DFT results

| Compound | Space group | Case | Functional | Remark | Result |
|---|---|---|---|---|---|
| Mg3Mn2O8 | Cmce | - | r2SCAN+U | - | effective hole mass parallel to b 2.5 m_e; m_h* along a 3.7 m_e; hole effective mass along [001] 4.3 m_e |
| MoPt2 | Immm, orthorhombic | -1% uniaxial deformation along [100] | HSE06 | without LO-TO splitting | highest optical phonon frequency at Γ 187 1/cm |
| HfAuAl | F-43m, cubic | temp. 600 K | r²SCAN | - | median free path ℓ of the phonons that carry heat 81 nm; median v_g (heat carriers) 2.1 km s⁻¹; τ_median of heat-conducting phonons 34 ps |
| Na3Co3Ge4O14 | Cm, monoclinic | temperature: 300 | r²SCAN | - | c-axis phonon thermal conductivity κ_ph at T = 300 K (Boltzmann transport equation, r²SCAN meta-GGA) 2.32 W/(m·K) |
| BaAsS2 | P21/c | electrons | r2SCAN + spin-orbit coupling | - | (PF/τ)_max (300 K) 8.6 ×10¹⁰ W/(m K² s); (PF/τ)_max (600 K) 18 ×10¹⁰ W/(m K² s); (PF/τ)_max (900 K) 26 ×10¹⁰ W/(m K² s) |
| tetragonal perovskite strontium hafnate | - | conduction electrons | r2SCAN + spin-orbit coupling | - | S (600 K, doping 1e+18 cm⁻³) -586 uV/K; S (600 K, doping 1e+19 cm⁻³) -390 uV/K; S (600 K, doping 1e+20 cm⁻³) -212 uV/K; S (600 K, doping 1e+21 cm⁻³) -86 uV/K |
| ScAl35N36 | P3m1, trigonal | - | r²SCAN | - | shear modulus G 127 GPa; modulus of elasticity in tension 317 GPa |
| CsMgMn2Cl8 | P-3, trigonal | - | r2SCAN+U+rVV10 | - | Mn magnetic moment 4.07 Bohr magnetons |
| PrRuSn | Pnma, orthorhombic | - | r²SCAN | metallic, and in good metals electrons carry most of the heat | B/G 2.51; longitudinal sound velocity 4.20 km s⁻¹; transverse sound velocity 2.14 km s⁻¹; mean sound velocity v_m 2.40 km s⁻¹; Debye temperature θ_D 252 K; κ_min 0.58 W/(m·K) |
| La2Ir2Cu | Immm, orthorhombic | - | GGA-PBEsol | - | lowest ω_opt(Γ) (< 0 if imaginary) 70.44 1/cm; EPC constant λ 0.602; electron mean free path at 300 K 4.092 nm |
| C10H4Br4N2 | Cc, monoclinic | - | r2SCAN+rVV10 | - | Br 4p orbital occupancy per atom 5.0; centroid of the occupied Br 4p PDOS (E_VBM = 0) -1.96 eV |
| PdSe2 (palladium diselenide) | P-3m1, trigonal | - | r2SCAN+rVV10 | - | monolayer thickness between outermost atomic centers 2.67 Å; lattice strain on going from bulk to free-standing monolayer -2.3 %; center-to-center distance between adjacent layers in the bulk 4.90 Å; minimum interatomic separation between neighbouring layers 3.16 Å |
| Ir2CoAl2 | I4/mmm, tetragonal | - | PET-OMat-S (machine-learned potential) | - | lowest ω_opt(Γ) (< 0 if imaginary) 108.2 1/cm |
| AgNi4Sn | F-43m, cubic | - | r²SCAN | - | lowest ω_opt(Γ) (< 0 if imaginary) 82.87 1/cm |
| CaIrGa3 | I4mm | - | SG4 | - | N(E) within ~0.2 eV of E_F 0.480 states/eV per atom |
| Ti2NbAl5 | Pmmm | - | PET-OMAD-S (machine-learned potential) | - | formation energy per atom -0.40 eV atom⁻¹ |